Calculated properties

Compound, Space group, Case, Functional, Remark, Result, measured
Rb2MgTe2, #72, -, r²SCAN+rVV10, -, "lattice thermal conductivity along the most conductive direction at 300 K (BTE, r2SCAN) 1.17 W/m-K", -
C12H9I2N3Pb, #9, -, r²SCAN+rVV10, -, rigidity modulus 3.8 GPa; elastic modulus 10.3 GPa; Poisson's ratio 0.36; ρ_calc 3.09 g/cc; bulk modulus under hydrostatic loading 11.9 GPa; universal anisotropic index 11, -
B6PAs3Sb2, #156, -, DFT (PBEsol), without LO-TO splitting, highest phonon wavenumber at q = 0 (without LO–TO splitting) 750 cm-1, -
LaRhBN, P4/nmm, -, r2SCAN meta-GGA, -, high-energy cut-off of the phonon spectrum 120 meV, -
rock-salt EuTe, -, -, r2SCAN meta-GGA, -, shear modulus of a randomly oriented polycrystal 25.5 GPa; E_iso 62.1 GPa; polycrystalline Poisson's ratio ν 0.217; elastic stiffness constant C11 96.1 GPa; elastic stiffness constant C12 6.8 GPa; elastic stiffness constant C13 6.8 GPa, "C11 = 93.6 GPa (77.6 K), C12 = 6.7 GPa (77.6 K)"
Sr2HfAlO6, #225, "calcium on the strontium site (Ca_Sr), 1 in every 8 substituted", HSEsol, -, density of electronic states g(E) within roughly 0.4 eV on either side of the Fermi level 0.360 states/eV per atom, -
Ag2In2Te3Se, #5, -, "strained cells' levels (r²SCAN, without spin-orbit coupling)", -, CBM deformation potential E_def 4.9 eV, -
Fe5Al2Si, #139, -, r2SCAN meta-GGA, -, net magnetization 0.00 μB per atom, -
Sc2Pd2Ga3Al, Cm, -, r2SCAN meta-GGA, -, electric field gradient (EFG) V_zz at aluminum nuclei 1.38 ×10²¹ V/m²; EFG asymmetry (Al) 0.32; magnitude of C_Q(Al) 4.89 MHz; highest zero-field quadrupole resonance frequency of the Al nuclei 1.44 MHz, -
Ge2S3, Pnma, at 600 K, r²SCAN+rVV10, -, median mean free path of heat-carrying phonons 7.0 nm; median v_g of heat-carrying phonons 2.1 km s⁻¹; median heat-carrier lifetime 2.8 ps, -
Sr5Bi6NiO12Br6, #38, -, r²SCAN+rVV10, -, decomposition energy (negative if stable) 34 meV per atom, -
La2SiO5(10-1) (P21/c) on LaSb5O12(10-14) (R-3m), -, -, r²SCAN+rVV10, -, work of separation 0.94 J/m²; smallest cross-interface atomic separation 2.08 Å; interface dipole -1.90 eV, -
BaAuSbSe3, #11, -, r²SCAN+rVV10, has imaginary modes, minimum phonon frequency (negative if imaginary) -46 cm-1; high-frequency edge of the phonon DOS 193 cm-1; maximum longitudinal phonon frequency at the Gamma point 193 cm-1, -
Ag2ZnSiS2Te2, #5, -, PET-MAD-S 1.6 (machine-learned potential), -, volume per atom 24.8 Å³ per atom, -
AuPO4, #15, -, r²SCAN + spin-orbit coupling, -, valence-band spin splitting 0.00 meV; spin-splitting parameter α of the valence band 0.00 eV Å; spin-splitting energy ΔE (CB) 0.00 meV; conduction-band spin-splitting coefficient α 0.00 eV Å, -
SnTe2, #164, -, r2SCAN meta-GGA, -, width of the energy window where the principal components of Re ε differ in sign 0.00 eV; C*_ab 22; perceptual lightness L* 90; color coordinate a* -1; b* (yellowness/blueness) 22; minimum plasma energy over polarizations 5.99 eV, -